First-principles data

Pt8Si2B [C2/m] / DFT-r2SCAN / unscreened free-carrier plasma energy ħω_p 5.94 eV / lowest bulk plasmon energy 20.52 eV / plasmonic FOM (−Re ε/Im ε) at 633 nm 0.26 / total solar absorptance of an opaque surface 31 % / visible transmittance T_vis at a film thickness of 10 nm 21 % / width of the hyperbolic region 0.00 eV
Ca2La3Pt2 [C2/m] / DFT-r2SCAN / unscreened free-carrier plasma energy ħω_p 2.39 eV / minimum Drude plasma frequency over polarization directions 1.85 eV / lowest bulk plasmon energy 10.97 eV / plasmonic FOM (−Re ε/Im ε) at 633 nm 0.60 / total solar absorptance of an opaque surface 40 % / visible transmittance T_vis at a film thickness of 10 nm 38 %
Sc3PtC [Imma] / DFT-r2SCAN / unscreened free-carrier plasma energy ħω_p 2.07 eV / minimum Drude plasma frequency over polarization directions 1.51 eV / lowest bulk plasmon energy 12.40 eV / total solar absorptance of an opaque surface 53 % / visible transmittance T_vis at a film thickness of 10 nm 29 % / width of the hyperbolic region 0.00 eV
Zr2FeGe2 [P4/mbm] / DFT-r2SCAN / unscreened free-carrier plasma energy ħω_p 2.55 eV / minimum Drude plasma frequency over polarization directions 2.18 eV / lowest bulk plasmon energy 17.99 eV / total solar absorptance of an opaque surface 49 % / visible transmittance T_vis at a film thickness of 10 nm 29 % / width of the hyperbolic region 0.00 eV
BiScSe [P4/nmm] / r2SCAN+rVV10 / unscreened free-carrier plasma energy ħω_p 5.06 eV / minimum Drude plasma frequency over polarization directions 1.47 eV / lowest bulk plasmon energy 17.05 eV / plasmonic FOM (−Re ε/Im ε) at 633 nm 0.23 / total solar absorptance of an opaque surface 46 % / visible transmittance T_vis at a film thickness of 10 nm 44 %
BaSc2Bi2 [I4/mmm] / r2SCAN+rVV10 / unscreened free-carrier plasma energy ħω_p 2.36 eV / minimum Drude plasma frequency over polarization directions 2.20 eV / lowest bulk plasmon energy 11.06 eV / total solar absorptance of an opaque surface 65 % / visible transmittance T_vis at a film thickness of 10 nm 43 % / width of the hyperbolic region 0.00 eV
Ca2MgNi3As4 [P-4m2] / DFT-r2SCAN / unscreened free-carrier plasma energy ħω_p 3.47 eV / minimum Drude plasma frequency over polarization directions 2.30 eV / lowest bulk plasmon energy 16.35 eV / total solar absorptance of an opaque surface 49 % / visible transmittance T_vis at a film thickness of 10 nm 55 % / width of the hyperbolic region 0.00 eV
SrGaGe [Imm2] / DFT-r2SCAN / unscreened free-carrier plasma energy ħω_p 3.75 eV / minimum Drude plasma frequency over polarization directions 2.61 eV / lowest bulk plasmon energy 12.67 eV / total solar absorptance of an opaque surface 54 % / visible transmittance T_vis at a film thickness of 10 nm 33 % / width of the hyperbolic region 0.00 eV
La3Ir2Cu2Si4 [Immm] / DFT-r2SCAN / unscreened free-carrier plasma energy ħω_p 3.21 eV / minimum Drude plasma frequency over polarization directions 3.04 eV / lowest bulk plasmon energy 15.09 eV / total solar absorptance of an opaque surface 51 % / visible transmittance T_vis at a film thickness of 10 nm 30 % / width of the hyperbolic region 0.00 eV
Cu6Si [R-3m] / DFT-r2SCAN / unscreened free-carrier plasma energy ħω_p 7.84 eV / minimum Drude plasma frequency over polarization directions 7.44 eV / lowest bulk plasmon energy 15.41 eV / plasmonic FOM (−Re ε/Im ε) at 633 nm 0.97 / total solar absorptance of an opaque surface 27 % / visible transmittance T_vis at a film thickness of 10 nm 39 %
V4Ga2CN [P-3m1] / DFT-r2SCAN / unscreened free-carrier plasma energy ħω_p 3.69 eV / minimum Drude plasma frequency over polarization directions 1.59 eV / lowest bulk plasmon energy 17.80 eV / total solar absorptance of an opaque surface 46 % / visible transmittance T_vis at a film thickness of 10 nm 20 % / width of the hyperbolic region 0.00 eV
Sr3Pd2Si4 [C2/m] / DFT-r2SCAN / unscreened free-carrier plasma energy ħω_p 3.75 eV / minimum Drude plasma frequency over polarization directions 1.01 eV / lowest bulk plasmon energy 12.92 eV / plasmonic FOM (−Re ε/Im ε) at 633 nm 0.04 / total solar absorptance of an opaque surface 51 %